Computed values

C<sub>4</sub>H<sub>9</sub>B<sub>5</sub>La<sub>2</sub>O<sub>15</sub> (Cc) / r2SCAN+rVV10 / energy above the hull (EAH): 41 meV per atom / cohesive energy per atom: 5.76 eV atom⁻¹ / theoretical density: 3.04 g/cm³
LaPtGaN (P4/nmm), +2.4% uniaxial strain along [100], other dimensions held / WC / DOS near E<sub>F</sub> (about ±0.2 eV): 0.339 states/eV per atom
Ni(VO)2(PO4)2 (P21/c), at 300 K / r2SCAN+U / lattice thermal conductivity: 5.3 W/(m·K) / lattice thermal conductivity without isotope scattering: 5.3 W/(m·K) / lattice thermal conductivity at a grain size of 100 nm: 3.7 W/(m·K) / thermal diffusivity of the lattice: 2.2 mm²/s / constant-volume heat capacity: 2.44 MJ/(m³ K) / heat-capacity-weighted anharmonic linewidth-to-frequency ratio in percent: 1.7
Bi<sub>2</sub>ZnPtO<sub>6</sub> (P2<sub>1</sub>/c) / r²SCAN / average QTAIM atomic volume of Bi: 17.4 Å^3 / average QTAIM atomic volume of Zn: 9.0 Å^3 / average QTAIM atomic volume of Pt: 12.4 Å^3 / average QTAIM atomic volume of O: 11.8 Å^3